Simulation summary

Formula  Space group  System  Theory  Result
BaPtSb  P-6m2, No. 187  element: Sb  PET-OMAD, harmonic (on a structure that the potential relaxed and DFT didn't)  ω_upper/ω_lower of the lowest phonon gap (MLIP, 1 if none) 1.43; zero-point energy from a machine-learned potential 16.9 meV per atom; S_vib (298 K, MLIP) 147.6 J/(mol K); constant-volume heat capacity C_V at 298 K (MLIP, harmonic approximation) 73.2 J/(mol K); centroid of the Sb partial VDOS from a machine-learned force field (MLFF) 118 cm^-1; 1D u_rms (Sb, 298 K, ML potential) 0.115 Å
MoSi2O5(AsO4)  Ccc2, No. 37  -  a learned potential, harmonic, on a structure that the potential relaxed and DFT didn't  ω_upper/ω_lower of the lowest phonon gap (MLIP, 1 if none) 1.02; zero-point energy from a machine-learned potential 92.2 meV per atom; S_vib (298 K, MLIP) 212 J/(mol K)
LuBeF5  Pnma, No. 62  -  a learned potential, harmonic, on a structure that the potential relaxed and DFT didn't  ω_upper/ω_lower of the lowest phonon gap (MLIP, 1 if none) 1.09; zero-point energy from a machine-learned potential 65.1 meV per atom; S_vib (298 K, MLIP) 156.1 J/(mol K)
Ni3N  R-3c, No. 167  -  PET-MAD, harmonic (on a structure that the potential relaxed and DFT didn't)  ω_upper/ω_lower of the lowest phonon gap (MLIP, 1 if none) 1.59; zero-point energy from a machine-learned potential 52.5 meV per atom; S_vib (298 K, MLIP) 98.8 J/(mol K); constant-volume heat capacity C_V at 298 K (MLIP, harmonic approximation) 83.2 J/(mol K)
TlGaSn2Se6  P1, No. 1  element: Tl  PET-MAD, harmonic, on a structure that the potential relaxed and DFT didn't  ω_upper/ω_lower of the lowest phonon gap (MLIP, 1 if none) 1.47; zero-point energy from a machine-learned potential 23.4 meV per atom; S_vib (298 K, MLIP) 455 J/(mol K); centroid of the Tl partial VDOS from a machine-learned force field (MLFF) 22 cm^-1; average spring constant of thallium atoms from a machine-learned force field (MLFF) 8 N/m
V3PTe3  P63/m, No. 176  element: Te  a learned potential, harmonic, on a structure that the potential relaxed and DFT didn't  ω_upper/ω_lower of the lowest phonon gap (MLIP, 1 if none) 1.12; zero-point energy from a machine-learned potential 35.9 meV per atom; S_vib (298 K, MLIP) 217.7 J/(mol K); centroid of the Te partial VDOS from a machine-learned force field (MLFF) 125 cm^-1; 1D u_rms (Te, 298 K, ML potential) 0.080 Å
TlCuBe2Te4  I-4  -  a learned potential, harmonic, on a structure that the potential relaxed and DFT didn't  ω_upper/ω_lower of the lowest phonon gap (MLIP, 1 if none) 2.38; zero-point energy from a machine-learned potential 36.2 meV per atom; S_vib (298 K, MLIP) 284.8 J/(mol K)
RbTi3O5N  C2/m, No. 12  -  a learned potential, harmonic, on a structure that the potential relaxed and DFT didn't  ω_upper/ω_lower of the lowest phonon gap (MLIP, 1 if none) 1; zero-point energy from a machine-learned potential 70.2 meV per atom; S_vib (298 K, MLIP) 192 J/(mol K)
RbCu3Se2  P-3m1  element: Cu  PET-OMAD, harmonic (on a structure that the potential relaxed and DFT didn't)  ω_upper/ω_lower of the lowest phonon gap (MLIP, 1 if none) 1.18; zero-point energy from a machine-learned potential 23.6 meV per atom; S_vib (298 K, MLIP) 263.4 J/(mol K); constant-volume heat capacity C_V at 298 K (MLIP, harmonic approximation) 143.4 J/(mol K); centroid of the Cu partial VDOS from a machine-learned force field (MLFF) 135 cm^-1; 1D u_rms (Cu, 298 K, ML potential) 0.164 Å
Al7Se10  R32, No. 155  -  a learned potential, harmonic, on a structure that the potential relaxed and DFT didn't  ω_upper/ω_lower of the lowest phonon gap (MLIP, 1 if none) 1.06; zero-point energy from a machine-learned potential 40.1 meV per atom; S_vib (298 K, MLIP) 525 J/(mol K)
ZnGa4  P4/mcc, No. 124  -  a learned potential, harmonic, on a structure that the potential relaxed and DFT didn't  ω_upper/ω_lower of the lowest phonon gap (MLIP, 1 if none) 1; zero-point energy from a machine-learned potential 18.2 meV per atom; S_vib (298 K, MLIP) 236.5 J/(mol K)
LiMnGeF7  P2, No. 3  -  a learned potential, harmonic, on a structure that the potential relaxed and DFT didn't  ω_upper/ω_lower of the lowest phonon gap (MLIP, 1 if none) 1; zero-point energy from a machine-learned potential 59.0 meV per atom; S_vib (298 K, MLIP) 219 J/(mol K)
IF7  Pmn21, No. 31  -  a learned potential, harmonic, on a structure that the potential relaxed and DFT didn't  ω_upper/ω_lower of the lowest phonon gap (MLIP, 1 if none) 2.63; zero-point energy from a machine-learned potential 66.1 meV per atom; S_vib (298 K, MLIP) 217.6 J/(mol K)
BaPbCl4  Pmc21, No. 26  -  a learned potential, harmonic, on a structure that the potential relaxed and DFT didn't  ω_upper/ω_lower of the lowest phonon gap (MLIP, 1 if none) 1; zero-point energy from a machine-learned potential 22.8 meV per atom; S_vib (298 K, MLIP) 253.2 J/(mol K)
TaH  Cmc21  element: H  PET-OMat, harmonic (on a structure that the potential relaxed and DFT didn't)  ω_upper/ω_lower of the lowest phonon gap (MLIP, 1 if none) 5.38; zero-point energy from a machine-learned potential 131.8 meV per atom; S_vib (298 K, MLIP) 40.4 J/(mol K); constant-volume heat capacity C_V at 298 K (MLIP, harmonic approximation) 26.2 J/(mol K); centroid of the H partial VDOS from a machine-learned force field (MLFF) 1291 cm^-1; 1D u_rms (H, 298 K, ML potential) 0.129 Å
HfAlGe  Cmcm, No. 63  element: Ge  PET-OMAD, harmonic (on a structure that the potential relaxed and DFT didn't)  ω_upper/ω_lower of the lowest phonon gap (MLIP, 1 if none) 1; zero-point energy from a machine-learned potential 32.7 meV per atom; S_vib (298 K, MLIP) 97.8 J/(mol K); constant-volume heat capacity C_V at 298 K (MLIP, harmonic approximation) 69.9 J/(mol K); centroid of the Ge partial VDOS from a machine-learned force field (MLFF) 164 cm^-1; 1D u_rms (Ge, 298 K, ML potential) 0.085 Å
YZrNi2H6  Amm2, No. 38  element: H  PET-MAD, harmonic (on a structure that the potential relaxed and DFT didn't)  ω_upper/ω_lower of the lowest phonon gap (MLIP, 1 if none) 2.67; zero-point energy from a machine-learned potential 123.5 meV per atom; S_vib (298 K, MLIP) 148 J/(mol K); constant-volume heat capacity C_V at 298 K (MLIP, harmonic approximation) 126 J/(mol K); centroid of the H partial VDOS from a machine-learned force field (MLFF) 1003 cm^-1; 1D u_rms (H, 298 K, ML potential) 0.144 Å
Zr3Ru3As2P  P-62m  -  a learned potential, harmonic, on a structure that the potential relaxed and DFT didn't  ω_upper/ω_lower of the lowest phonon gap (MLIP, 1 if none) 1.09; zero-point energy from a machine-learned potential 35.6 meV per atom; S_vib (298 K, MLIP) 272.7 J/(mol K)
K5GdO4  Pmmn, No. 59  -  a learned potential, harmonic, on a structure that the potential relaxed and DFT didn't  ω_upper/ω_lower of the lowest phonon gap (MLIP, 1 if none) 1.24; zero-point energy from a machine-learned potential 37.6 meV per atom; S_vib (298 K, MLIP) 317 J/(mol K)
Pt2Cu2Zn  I4/mmm, No. 139  -  a learned potential, harmonic, on a structure that the potential relaxed and DFT didn't  ω_upper/ω_lower of the lowest phonon gap (MLIP, 1 if none) 1; zero-point energy from a machine-learned potential 28.5 meV per atom; S_vib (298 K, MLIP) 178.0 J/(mol K)
Hf3Te4  C2/m, No. 12  element: Te  a learned potential, harmonic, on a structure that the potential relaxed and DFT didn't  ω_upper/ω_lower of the lowest phonon gap (MLIP, 1 if none) 1; zero-point energy from a machine-learned potential 22.1 meV per atom; S_vib (298 K, MLIP) 291.9 J/(mol K); centroid of the Te partial VDOS from a machine-learned force field (MLFF) 128 cm^-1; 1D u_rms (Te, 298 K, ML potential) 0.085 Å
Mg2B3H13  Cc  -  a learned potential, harmonic, on a structure that the potential relaxed and DFT didn't  ω_upper/ω_lower of the lowest phonon gap (MLIP, 1 if none) 1.22; zero-point energy from a machine-learned potential 200.3 meV per atom; S_vib (298 K, MLIP) 202 J/(mol K)
RbLa2CuTeSe2S  Cmcm, No. 63  element: Cu  a learned potential, harmonic, on a structure that the potential relaxed and DFT didn't  ω_upper/ω_lower of the lowest phonon gap (MLIP, 1 if none) 1.32; zero-point energy from a machine-learned potential 22.6 meV per atom; S_vib (298 K, MLIP) 336.8 J/(mol K); centroid of the Cu partial VDOS from a machine-learned force field (MLFF) 95 cm^-1; 1D u_rms (Cu, 298 K, ML potential) 0.146 Å
BiInTe3  R3m, No. 160  -  a learned potential, harmonic, on a structure that the potential relaxed and DFT didn't  ω_upper/ω_lower of the lowest phonon gap (MLIP, 1 if none) 1; zero-point energy from a machine-learned potential 16.1 meV per atom; S_vib (298 K, MLIP) 249.5 J/(mol K)
beta-NaFeO2-type ZnGeN2  -  element: Ge  a learned potential, harmonic, on a structure that the potential relaxed and DFT didn't  ω_upper/ω_lower of the lowest phonon gap (MLIP, 1 if none) 1.34; zero-point energy from a machine-learned potential 79.5 meV per atom; S_vib (298 K, MLIP) 65.6 J/(mol K); centroid of the Ge partial VDOS from a machine-learned force field (MLFF) 290 cm^-1; 1D u_rms (Ge, 298 K, ML potential) 0.053 Å
ZrTi3H4  Pmmm, No. 47  element: H  a learned potential, harmonic, on a structure that the potential relaxed and DFT didn't  ω_upper/ω_lower of the lowest phonon gap (MLIP, 1 if none) 3.32; zero-point energy from a machine-learned potential 141.2 meV per atom; S_vib (298 K, MLIP) 121.6 J/(mol K); centroid of the H partial VDOS from a machine-learned force field (MLFF) 1322 cm^-1; 1D u_rms (H, 298 K, ML potential) 0.128 Å
Na2C2O4  I41/amd  -  a learned potential, harmonic, on a structure that the potential relaxed and DFT didn't  ω_upper/ω_lower of the lowest phonon gap (MLIP, 1 if none) 1.17; zero-point energy from a machine-learned potential 101.7 meV per atom; S_vib (298 K, MLIP) 141.6 J/(mol K)
Ba2AuCdPb6  Cm, No. 8  element: Ba  a learned potential, harmonic, on a structure that the potential relaxed and DFT didn't  ω_upper/ω_lower of the lowest phonon gap (MLIP, 1 if none) 1.09; zero-point energy from a machine-learned potential 12.7 meV per atom; S_vib (298 K, MLIP) 568 J/(mol K); centroid of the Ba partial VDOS from a machine-learned force field (MLFF) 54 cm^-1; 1D u_rms (Ba, 298 K, ML potential) 0.179 Å
KGa3O5  R32, No. 155  -  PET-MAD, harmonic (on a structure that the potential relaxed and DFT didn't)  ω_upper/ω_lower of the lowest phonon gap (MLIP, 1 if none) 1.01; zero-point energy from a machine-learned potential 65.3 meV per atom; S_vib (298 K, MLIP) 171.9 J/(mol K); constant-volume heat capacity C_V at 298 K (MLIP, harmonic approximation) 173.7 J/(mol K)
Ba3SnO  P63/m, No. 176  element: Ba  PET-OMAD, harmonic, on a structure that the potential relaxed and DFT didn't  ω_upper/ω_lower of the lowest phonon gap (MLIP, 1 if none) 1.06; zero-point energy from a machine-learned potential 19.7 meV per atom; S_vib (298 K, MLIP) 239.5 J/(mol K); centroid of the Ba partial VDOS from a machine-learned force field (MLFF) 72 cm^-1; average spring constant of barium atoms from a machine-learned force field (MLFF) 50 N/m
TlLaBr6  R3  -  PET-MAD, harmonic (on a structure that the potential relaxed and DFT didn't)  ω_upper/ω_lower of the lowest phonon gap (MLIP, 1 if none) 1.16; zero-point energy from a machine-learned potential 16.9 meV per atom; S_vib (298 K, MLIP) 406.4 J/(mol K); constant-volume heat capacity C_V at 298 K (MLIP, harmonic approximation) 195.2 J/(mol K)
RbI2Br  P213, No. 198  -  PET-MAD, harmonic (on a structure that the potential relaxed and DFT didn't)  ω_upper/ω_lower of the lowest phonon gap (MLIP, 1 if none) 1.51; zero-point energy from a machine-learned potential 12.6 meV per atom; S_vib (298 K, MLIP) 231.6 J/(mol K); constant-volume heat capacity C_V at 298 K (MLIP, harmonic approximation) 98.4 J/(mol K)